DFT results

La0.76Ba0.18Hf0.06O1.44 glass | r2SCAN+rVV10 (remark: a learned potential made the glass; this method failed its lab check; its conductivities tend to be low) | vibrational thermal conductivity at 100 K in the Allen–Feldman model 0.427 W/m·K | vibrational thermal conductivity at 150 K in the Allen–Feldman model 0.541 W/m·K | vibrational thermal conductivity at 200 K in the Allen–Feldman model 0.610 W/m·K | vibrational thermal conductivity at 250 K in the Allen–Feldman model 0.653 W/m·K | vibrational thermal conductivity at 400 K in the Allen–Feldman model 0.711 W/m·K | vibrational thermal conductivity at 500 K in the Allen–Feldman model 0.727 W/m·K
As31Ge13Se56 glass | r2SCAN+rVV10 (remark: a learned potential made the glass; this method failed its lab check; its conductivities tend to be low) | vibrational thermal conductivity at 600 K in the Allen–Feldman model 0.154 W/m·K
Si0.67Al0.33OxNy glass (N/(N+O) = 0.38) | r2SCAN+rVV10 (remark: a learned potential made the glass; this method failed its lab check; its conductivities tend to be low) | vibrational thermal conductivity at 600 K in the Allen–Feldman model 1.49 W/m·K
Ti0.52La0.48O1.76 glass | r2SCAN+rVV10 (remark: a learned potential made the glass; this method failed its lab check; its conductivities tend to be low) | vibrational thermal conductivity at 600 K in the Allen–Feldman model 0.966 W/m·K
C0.72Si0.21H0.07 glass (mass density 1.979 g cm⁻³) | r2SCAN+rVV10 (remark: a learned potential made the glass; this method failed its lab check; its conductivities tend to be low) | vibrational thermal conductivity at 100 K in the Allen–Feldman model 0.373 W/m·K | vibrational thermal conductivity at 150 K in the Allen–Feldman model 0.588 W/m·K | vibrational thermal conductivity at 200 K in the Allen–Feldman model 0.758 W/m·K | vibrational thermal conductivity at 250 K in the Allen–Feldman model 0.889 W/m·K | vibrational thermal conductivity at 400 K in the Allen–Feldman model 1.13 W/m·K | vibrational thermal conductivity at 500 K in the Allen–Feldman model 1.21 W/m·K
As24Ge25Te51 glass | r2SCAN+rVV10 (remark: a learned potential made the glass; this method failed its lab check; its conductivities tend to be low) | vibrational thermal conductivity at 100 K in the Allen–Feldman model 0.125 W/m·K | vibrational thermal conductivity at 150 K in the Allen–Feldman model 0.130 W/m·K | vibrational thermal conductivity at 200 K in the Allen–Feldman model 0.132 W/m·K | vibrational thermal conductivity at 250 K in the Allen–Feldman model 0.133 W/m·K | vibrational thermal conductivity at 400 K in the Allen–Feldman model 0.135 W/m·K | vibrational thermal conductivity at 500 K in the Allen–Feldman model 0.135 W/m·K
As26Ge34Se31Te9 glass | r2SCAN+rVV10 (remark: a learned potential made the glass; this method failed its lab check; its conductivities tend to be low) | vibrational thermal conductivity at 100 K in the Allen–Feldman model 0.156 W/m·K | vibrational thermal conductivity at 150 K in the Allen–Feldman model 0.166 W/m·K | vibrational thermal conductivity at 200 K in the Allen–Feldman model 0.170 W/m·K | vibrational thermal conductivity at 250 K in the Allen–Feldman model 0.172 W/m·K | vibrational thermal conductivity at 400 K in the Allen–Feldman model 0.174 W/m·K | vibrational thermal conductivity at 500 K in the Allen–Feldman model 0.175 W/m·K
Ge5Se20Te75 glass | r2SCAN+rVV10 (remark: a learned potential made the glass; this method failed its lab check; its conductivities tend to be low) | vibrational thermal conductivity at 600 K in the Allen–Feldman model 0.137 W/m·K
amorphous Zn28Ga27In23Sn22 oxide | r2SCAN+rVV10 (remark: a learned potential made the glass; this method failed its lab check; its conductivities tend to be low) | vibrational thermal conductivity at 600 K in the Allen–Feldman model 0.895 W/m·K
amorphous Zr40Hf39Al21 oxynitride with 7% N | r2SCAN+rVV10 (remark: a learned potential made the glass; this method failed its lab check; its conductivities tend to be low) | vibrational thermal conductivity at 600 K in the Allen–Feldman model 1.12 W/m·K
Si0.76Ba0.14Al0.1OxNy glass (N/(N+O) = 0.16) | r2SCAN+rVV10 (remark: a learned potential made the glass; this method failed its lab check; its conductivities tend to be low) | vibrational thermal conductivity at 100 K in the Allen–Feldman model 0.376 W/m·K | vibrational thermal conductivity at 150 K in the Allen–Feldman model 0.535 W/m·K | vibrational thermal conductivity at 200 K in the Allen–Feldman model 0.648 W/m·K | vibrational thermal conductivity at 250 K in the Allen–Feldman model 0.731 W/m·K | vibrational thermal conductivity at 400 K in the Allen–Feldman model 0.879 W/m·K | vibrational thermal conductivity at 500 K in the Allen–Feldman model 0.932 W/m·K
Hf0.6Al0.19Zr0.16Ti0.05O1.905 glass | r2SCAN+rVV10 (remark: a learned potential made the glass; this method failed its lab check; its conductivities tend to be low) | vibrational thermal conductivity at 100 K in the Allen–Feldman model 0.394 W/m·K | vibrational thermal conductivity at 150 K in the Allen–Feldman model 0.559 W/m·K | vibrational thermal conductivity at 200 K in the Allen–Feldman model 0.689 W/m·K | vibrational thermal conductivity at 250 K in the Allen–Feldman model 0.786 W/m·K | vibrational thermal conductivity at 400 K in the Allen–Feldman model 0.948 W/m·K | vibrational thermal conductivity at 500 K in the Allen–Feldman model 0.999 W/m·K
S29Sb59Te12 glass | r2SCAN+rVV10 (remark: a learned potential made the glass; this method failed its lab check; its conductivities tend to be low) | vibrational thermal conductivity at 100 K in the Allen–Feldman model 0.147 W/m·K | vibrational thermal conductivity at 150 K in the Allen–Feldman model 0.155 W/m·K | vibrational thermal conductivity at 200 K in the Allen–Feldman model 0.159 W/m·K | vibrational thermal conductivity at 250 K in the Allen–Feldman model 0.160 W/m·K | vibrational thermal conductivity at 400 K in the Allen–Feldman model 0.163 W/m·K | vibrational thermal conductivity at 500 K in the Allen–Feldman model 0.163 W/m·K
Zr0.67Al0.33OxNy glass (N/(N+O) = 0.49) | r2SCAN+rVV10 (remark: a learned potential made the glass; this method failed its lab check; its conductivities tend to be low) | vibrational thermal conductivity at 100 K in the Allen–Feldman model 0.456 W/m·K | vibrational thermal conductivity at 150 K in the Allen–Feldman model 0.654 W/m·K | vibrational thermal conductivity at 200 K in the Allen–Feldman model 0.800 W/m·K | vibrational thermal conductivity at 250 K in the Allen–Feldman model 0.907 W/m·K | vibrational thermal conductivity at 400 K in the Allen–Feldman model 1.08 W/m·K | vibrational thermal conductivity at 500 K in the Allen–Feldman model 1.14 W/m·K
Hf0.71La0.23Al0.06OxNy glass (N/(N+O) = 0.36) | r2SCAN+rVV10 (remark: a learned potential made the glass; this method failed its lab check; its conductivities tend to be low) | vibrational thermal conductivity at 600 K in the Allen–Feldman model 0.873 W/m·K
Si0.77Ca0.23O1.77 glass | r2SCAN+rVV10 (remark: a learned potential made the glass; this method failed its lab check; its conductivities tend to be low) | vibrational thermal conductivity at 600 K in the Allen–Feldman model 1.02 W/m·K
amorphous Hf64Zr36 oxide | r2SCAN+rVV10 (remark: a learned potential made the glass; this method failed its lab check; its conductivities tend to be low) | vibrational thermal conductivity at 100 K in the Allen–Feldman model 0.430 W/m·K | vibrational thermal conductivity at 150 K in the Allen–Feldman model 0.603 W/m·K | vibrational thermal conductivity at 200 K in the Allen–Feldman model 0.733 W/m·K | vibrational thermal conductivity at 250 K in the Allen–Feldman model 0.826 W/m·K | vibrational thermal conductivity at 400 K in the Allen–Feldman model 0.976 W/m·K | vibrational thermal conductivity at 500 K in the Allen–Feldman model 1.02 W/m·K
amorphous In75Zn13Ge12 oxide | r2SCAN+rVV10 (remark: a learned potential made the glass; this method failed its lab check; its conductivities tend to be low) | vibrational thermal conductivity at 600 K in the Allen–Feldman model 0.832 W/m·K
amorphous Si49C40N11 at 2.800 g/cm³ | r2SCAN+rVV10 (remark: a learned potential made the glass; this method failed its lab check; its conductivities tend to be low) | vibrational thermal conductivity at 100 K in the Allen–Feldman model 0.552 W/m·K | vibrational thermal conductivity at 150 K in the Allen–Feldman model 0.887 W/m·K | vibrational thermal conductivity at 200 K in the Allen–Feldman model 1.13 W/m·K | vibrational thermal conductivity at 250 K in the Allen–Feldman model 1.30 W/m·K | vibrational thermal conductivity at 400 K in the Allen–Feldman model 1.56 W/m·K | vibrational thermal conductivity at 500 K in the Allen–Feldman model 1.65 W/m·K
Si0.68Mg0.32OxNy glass (N/(N+O) = 0.4) | r2SCAN+rVV10 (remark: a learned potential made the glass; this method failed its lab check; its conductivities tend to be low) | vibrational thermal conductivity at 100 K in the Allen–Feldman model 0.491 W/m·K | vibrational thermal conductivity at 150 K in the Allen–Feldman model 0.746 W/m·K | vibrational thermal conductivity at 200 K in the Allen–Feldman model 0.929 W/m·K | vibrational thermal conductivity at 250 K in the Allen–Feldman model 1.06 W/m·K | vibrational thermal conductivity at 400 K in the Allen–Feldman model 1.28 W/m·K | vibrational thermal conductivity at 500 K in the Allen–Feldman model 1.36 W/m·K
Ge25Se28Si6Te41 glass | r2SCAN+rVV10 (remark: a learned potential made the glass; this method failed its lab check; its conductivities tend to be low) | vibrational thermal conductivity at 100 K in the Allen–Feldman model 0.118 W/m·K | vibrational thermal conductivity at 150 K in the Allen–Feldman model 0.123 W/m·K | vibrational thermal conductivity at 200 K in the Allen–Feldman model 0.125 W/m·K | vibrational thermal conductivity at 250 K in the Allen–Feldman model 0.126 W/m·K | vibrational thermal conductivity at 400 K in the Allen–Feldman model 0.127 W/m·K | vibrational thermal conductivity at 500 K in the Allen–Feldman model 0.127 W/m·K
B68N32 glass (mass density 3.021 g cm⁻³) | r2SCAN+rVV10 (remark: a learned potential made the glass; this method failed its lab check; its conductivities tend to be low) | vibrational thermal conductivity at 600 K in the Allen–Feldman model 3.20 W/m·K
amorphous Hf64Sc28Al8 oxynitride with 22% N | r2SCAN+rVV10 (remark: a learned potential made the glass; this method failed its lab check; its conductivities tend to be low) | vibrational thermal conductivity at 100 K in the Allen–Feldman model 0.388 W/m·K | vibrational thermal conductivity at 150 K in the Allen–Feldman model 0.546 W/m·K | vibrational thermal conductivity at 200 K in the Allen–Feldman model 0.667 W/m·K | vibrational thermal conductivity at 250 K in the Allen–Feldman model 0.756 W/m·K | vibrational thermal conductivity at 400 K in the Allen–Feldman model 0.900 W/m·K | vibrational thermal conductivity at 500 K in the Allen–Feldman model 0.944 W/m·K
amorphous Si70C17B13 at 2.531 g/cm³ | r2SCAN+rVV10 (remark: a learned potential made the glass; this method failed its lab check; its conductivities tend to be low) | vibrational thermal conductivity at 600 K in the Allen–Feldman model 0.876 W/m·K
amorphous Si60C40 at 2.266 g/cm³ | r2SCAN+rVV10 (remark: a learned potential made the glass; this method failed its lab check; its conductivities tend to be low) | vibrational thermal conductivity at 600 K in the Allen–Feldman model 0.927 W/m·K
amorphous Ge24Se65Te11 | r2SCAN+rVV10 (remark: a learned potential made the glass; this method failed its lab check; its conductivities tend to be low) | vibrational thermal conductivity at 600 K in the Allen–Feldman model 0.129 W/m·K